Computed values

formula; space group; theory; net moment per formula unit [μB]
tin(II) oxide (SnO); P2₁3; r2SCAN; 0.00